## cubic La$_2$NiZn (Fm$\bar{3}$m)
PET-OMat-S (machine-learned potential) results
lowest optical phonon at the zone centre (negative if imaginary): 34.76 cm⁻¹

## trigonal In$_2$Rh$_2$Sn (P$\bar{3}$m1)
r2SCAN meta-GGA results
lowest optical phonon at the zone centre (negative if imaginary): 110.4 cm⁻¹

## monoclinic F$_8$OW$_2$ (C2/m), +1.2% biaxial strain in the (001) plane
r²SCAN+rVV10 results
lowest optical phonon at the zone centre (negative if imaginary): 26.31 cm⁻¹

## rhombohedral CdS$_7$Zn$_6$ (R3m)
r2SCAN meta-GGA results
lowest optical phonon at the zone centre (negative if imaginary): 31.77 cm⁻¹

## tetragonal Au$_2$GeTe$_4$Zn (I$\bar{4}$)
PET-OMat-S (machine-learned potential) results
lowest optical phonon at the zone centre (negative if imaginary): 19.90 cm⁻¹

## LiNbO2 (P63/mmc)
r2SCAN meta-GGA results
lowest optical phonon at the zone centre (negative if imaginary): 71.29 cm⁻¹
mean electronic relative permittivity: 8.260
long-wavelength refractive index (mean over directions): 2.874

## tetragonal AlRh$_2$Ta (I4/mmm)
GGA-PBEsol results
lowest optical phonon at the zone centre (negative if imaginary): 136.9 cm⁻¹
resistivity from phonons at 300 K (in the basal plane): 59.93 μΩ cm
resistivity from phonons at 300 K (along c): 19.46 μΩ cm
electron-phonon coupling constant λ: 0.534
electrons' mean free path at 300 K: 6.227 nm

## tetragonal AlCu$_2$Te$_4$Tl (I$\bar{4}$2m)
GGA-PBEsol results
lowest optical phonon at the zone centre (negative if imaginary): 41.86 cm⁻¹
mean lattice thermal conductivity at 300 K: 5.850 W/(m K)
lattice thermal conductivity across the c axis at 300 K: 6.263 W/(m K)
lattice thermal conductivity along the c axis at 300 K: 5.023 W/(m K)
mean lattice thermal conductivity at 300 K with a single isotope of each element: 5.914 W/(m K)

## orthorhombic ordered CdS$_{0.6}$Te$_{0.4}$ (Imm2)
PET-OMat-S (machine-learned potential) results
lowest optical phonon at the zone centre (negative if imaginary): 30.67 cm⁻¹
mean lattice thermal conductivity at 300 K: 3.993 W/(m K)
mean lattice thermal conductivity at 300 K with a single isotope of each element: 4.055 W/(m K)

## trigonal ordered Ga$_{0.75}$Al$_{0.25}$P$_{0.5}$Sb$_{0.5}$ (P3m1), on the lattice of Ga3AlAs2Sb2
SevenNet-0 (machine-learned potential) results
lowest optical phonon at the zone centre (negative if imaginary): 39.21 cm⁻¹

## tetragonal Co$_4$Ti$_5$W (P4/mmm)
SevenNet-0 (machine-learned potential) results
lowest optical phonon at the zone centre (negative if imaginary): 41.84 cm⁻¹

## rhombohedral CaPbSe$_2$ (R$\bar{3}$m)
PET-OMat-S (machine-learned potential) results
lowest optical phonon at the zone centre (negative if imaginary): 57.87 cm⁻¹

## trigonal FePd$_2$Ru (P3m1)
SevenNet-l3i5 (machine-learned potential) results
lowest optical phonon at the zone centre (negative if imaginary): 47.36 cm⁻¹

## tetragonal CuLuO$_2$Y (I4mm)
HSE06 hybrid DFT results
lowest optical phonon at the zone centre (negative if imaginary): 67.28 cm⁻¹

## Mn2FeSi (F-43m), on the lattice of Mn2FeGe
GGA-PBEsol results
remark: doubtful
lowest optical phonon at the zone centre (negative if imaginary): 244.4 cm⁻¹

## In2Ga2AlAs5 (I-4m2), +1.6% biaxial strain in the (001) plane
GGA-PBEsol results
lowest optical phonon at the zone centre (negative if imaginary): 46.74 cm⁻¹

## rhombohedral ordered Ga$_{0.2}$In$_{0.8}$As$_{0.6}$P$_{0.4}$ (R3m), at 1 GPa
GFN1-xTB (tight binding) results
lowest optical phonon at the zone centre (negative if imaginary): 11.05 cm⁻¹

## trigonal GaO$_3$Pb (P$\bar{3}$1m), on the lattice of AlPbO3
r2SCAN meta-GGA results
lowest optical phonon at the zone centre (negative if imaginary): 57.55 cm⁻¹

## trigonal Hf$_2$S$_2$Se$_4$Sn (P3m1), +1.5% biaxial strain in the (0001) plane
r²SCAN+D3(BJ) results
lowest optical phonon at the zone centre (negative if imaginary): 17.22 cm⁻¹

## V2Sn (I4/mmm), +2% biaxial strain in the (100) plane
PET-OMat-S (machine-learned potential) results
lowest optical phonon at the zone centre (negative if imaginary): 161.5 cm⁻¹

## tetragonal CuPt$_2$W (P4/mmm), +1.5% biaxial strain in the (100) plane, other dimensions held
PET-OMAD-S (machine-learned potential) results
lowest optical phonon at the zone centre (negative if imaginary): 91.26 cm⁻¹

## Ti4O (Pm-3m)
HSE06 hybrid DFT results
lowest optical phonon at the zone centre (negative if imaginary): 175.8 cm⁻¹

## rhombohedral Mn$_2$O$_6$TiZn (R3)
r2SCAN meta-GGA results
lowest optical phonon at the zone centre (negative if imaginary): 129.8 cm⁻¹

## TiAs2O6F2 (P-3m1), on the lattice of HfAs2O6F2
r²SCAN+D3(BJ) results
lowest optical phonon at the zone centre (negative if imaginary): 40.68 cm⁻¹

## tetragonal BaCdO$_8$W$_2$ (I$\bar{4}$m2)
PET-OMAD-S (machine-learned potential) results
lowest optical phonon at the zone centre (negative if imaginary): -117.9 cm⁻¹

## tetragonal AlCu$_2$Mo (P4/mmm)
HSE06 hybrid DFT results
lowest optical phonon at the zone centre (negative if imaginary): 156.0 cm⁻¹

## trigonal As$_8$Ga$_9$N (P31m), +2.4% biaxial strain in the (10-10) plane, other dimensions held
PET-MAD-S 1.6+D3(BJ) (machine-learned potential) results
lowest optical phonon at the zone centre (negative if imaginary): 60.44 cm⁻¹

## tetragonal Cl$_5$NbRb$_2$Se (I4mm), at 4 GPa
r2SCAN meta-GGA results
lowest optical phonon at the zone centre (negative if imaginary): 44.47 cm⁻¹
mean electronic relative permittivity: 4.062
long-wavelength refractive index (mean over directions): 2.015

## Zr2TiSSe5 (Cm), at 0.5 GPa
r²SCAN+D3(BJ) results
lowest optical phonon at the zone centre (negative if imaginary): 56.18 cm⁻¹

## chalcostibite CuS$_2$Sb, -2.4% biaxial strain in the (001) plane
HSE06 hybrid DFT results
lowest optical phonon at the zone centre (negative if imaginary): 32.84 cm⁻¹

## BeHF (I212121), -3% biaxial strain in the (100) plane
r2SCAN meta-GGA results
lowest optical phonon at the zone centre (negative if imaginary): 137.4 cm⁻¹
mean electronic relative permittivity: 2.131
long-wavelength refractive index (mean over directions): 1.460